Simulation summary

We ran r2SCAN+rVV10 on robinsonite (Pb₄Sb₆S₁₃) and found that its calculated E_g^dir (with SOC) is 1.06 eV.
When NiCoY [P6̄m2] is calculated with r²SCAN, the optical dielectric constant (real part, 633 nm) is 0.47 and the imaginary dielectric function ε_2(633 nm) is 28.
We ran r²SCAN on CuMgPtO4 [Imma] and found that its m_h* (∥ c) is 3.2 m₀, its m_h* along a is 4.5 m₀ and its effective hole mass parallel to b is 11 m₀.
We ran r2SCAN+rVV10 on BaCaZnP2 [Cmc21] and found that its C44 is 27.6 GPa, its C55 is 39.2 GPa and its C66 is 49.6 GPa.
We ran r²SCAN on BaMgCu2 [P63/mmc] and found that its D(E_F) is 0.57 per eV per atom.
We ran r2SCAN+U on LiGe2MoO6 [C2/c] and found that its formation enthalpy is -2.0 eV per atom.
We ran r²SCAN on Ag5Sn3 [Cmcm] and found that its ρ × λ (worst axis) is 16.0 ×10⁻¹⁶ Ω m².
We ran PBEsol on ordered LaSn₀.₂₅Ge₀.₇₅ [Cm] (biaxial ε_∥ = -1%, (010) plane) and found that its calculated band gap E_g is 0.0 eV.